Simulation summary

NiNb2N4 [P4122] by r²SCAN → ρ 6.05 g/cm³, formation energy ΔE$_{cp}$ relative to the most competing phases 98 meV/atom, energy of cohesion 5.96 eV per atom
Co3 Ni1 [P6$_{3}$/mmc] by r²SCAN → ρ 9.22 g/cm³, energy of cohesion 4.73 eV per atom, electronic DOS g(E$_{F}$) 0.50 per eV per atom
amorphous SiZrMgO$_{x}$N$_{y}$ (Si:Zr:Mg = 57:22:21, O:N = 95:5) by r2SCAN+rVV10 (remark: a learned potential made the glass) → mass density 3.29 g/cm³
SrAl2Ge2 [P-3m1] by r²SCAN → ρ 4.12 g/cm³, formation energy ΔE$_{cp}$ relative to the most competing phases -121 meV/atom, energy of cohesion 3.84 eV per atom, electronic DOS g(E$_{F}$) 0.05 per eV per atom
La2Ni4GaSb3 [P-4m2] by r²SCAN → ρ 8.13 g/cm³
Ga1 O4 Ru1 [I4$_{1}$md] by r²SCAN → ρ 6.30 g/cm³, formation energy ΔE$_{cp}$ relative to the most competing phases 4 meV/atom, energy of cohesion 4.88 eV per atom
BaSc2Sn3 [P6/mmm] by r²SCAN → ρ 5.62 g/cm³, formation energy ΔE$_{cp}$ relative to the most competing phases 242 meV/atom, energy of cohesion 3.82 eV per atom, electronic DOS g(E$_{F}$) 0.55 per eV per atom
Sc2SnTe5 [C2/m] by r2SCAN+rVV10 → ρ 5.73 g/cm³, formation energy ΔE$_{cp}$ relative to the most competing phases 48 meV/atom, energy of cohesion 3.98 eV per atom, electronic DOS g(E$_{F}$) 0.37 per eV per atom
Ca1 O1 [P4/mmm] by r²SCAN → ρ 3.18 g/cm³, energy of cohesion 5.60 eV per atom; vs measured: Ca1 O1 (Fm-3m): cohesive energy 254 kcal/mol; Ca1 O1 (cubic, Fm-3m): density 3.4 g/cm³ (293 K)
I2 O1 W1 [P-1] by r2SCAN+rVV10 → ρ 6.50 g/cm³, formation energy ΔE$_{cp}$ relative to the most competing phases 61 meV/atom, energy of cohesion 4.41 eV per atom, electronic DOS g(E$_{F}$) 0.38 per eV per atom
Al1 In1 S2 Se1 [Cmc2$_{1}$] by r2SCAN+rVV10 → ρ 4.05 g/cm³, formation energy ΔE$_{cp}$ relative to the most competing phases 29 meV/atom, energy of cohesion 4.00 eV per atom
Co$_{0.62}$Fe$_{0.14}$Ni$_{0.07}$B$_{0.17}$ glass by r²SCAN (remark: a learned potential made the glass) → mass density 8.27 g/cm³
Zr$_{0.62}$Ti$_{0.12}$Si$_{0.26}$ glass by r²SCAN (remark: a learned potential made the glass) → mass density 5.78 g/cm³
amorphous Ge$_{0.28}$Te$_{0.35}$Se$_{0.37}$ by r2SCAN+rVV10 (remark: a learned potential made the glass) → mass density 4.744 g/cm³, Young's modulus (Y) 16.9 GPa, average atomic coordination 2.60, bond length (mean) 2.512 Å, formation energy -0.0776 eV per atom
SrSn3Se4 [P4/mmm], no spin by optB86b-vdW → ρ 5.61 g/cm³, electronic DOS g(E$_{F}$) 0.003 per eV per atom
Ba4 Po1 Te3 [Pm-3m], under biaxial strain of +0.8% in the (001) plane by r²SCAN → ρ 5.225 g/cm³, average distance from each atom to its closest neighbor 3.542 Å, min. Ba–1NN distance 3.542 Å, largest Ba–ligand distance in the first coordination shell 3.578 Å, strain perpendicular to the (001) plane -0.207 %
Au1 Ga4 Zn5 [R-3m] by r²SCAN → ρ 8.280 g/cm³, average distance from each atom to its closest neighbor 2.680 Å, unit-cell parameter a 3.019 Å, cell length c 61.17 Å, avg. NN distance at the Au site (12 neighbors) 2.856 Å
amorphous Ge$_{0.29}$Si$_{0.21}$Te$_{0.27}$Se$_{0.23}$ by r2SCAN+rVV10 (remark: a learned potential made the glass) → mass density 4.503 g/cm³, Young's modulus (Y) 27.729 GPa, average atomic coordination 2.990, bond length (mean) 2.499 Å, formation energy -0.059 eV per atom
Li1 Lu1 Te4 Zn2 [R3m] by r2SCAN+rVV10 → ρ 5.89 g/cm³, formation energy ΔE$_{cp}$ relative to the most competing phases 35 meV/atom, energy of cohesion 3.41 eV per atom
Ba4 Co2 Mo1 Nb1 O12 [Cmmm] by r2SCAN+U → ρ 6.54 g/cm³
O5 Sc2 Ti1 [Cmc2$_{1}$] by r²SCAN → ρ 3.62 g/cm³, energy of cohesion 7.03 eV per atom
Cu1 Mg1 Y2 [P4mm] by r²SCAN → ρ 4.521 g/cm³, average distance from each atom to its closest neighbor 2.983 Å, unit-cell parameter a 3.358 Å, cell length c 8.651 Å, avg. NN distance at the Cu site (13 neighbors) 3.115 Å
Co1 In1 La1 [C2/m] by r²SCAN → ρ 7.67 g/cm³
K7NaSn2Ge6 [Pa-3] by r²SCAN → ρ 2.87 g/cm³, formation energy ΔE$_{cp}$ relative to the most competing phases 27 meV/atom, energy of cohesion 2.58 eV per atom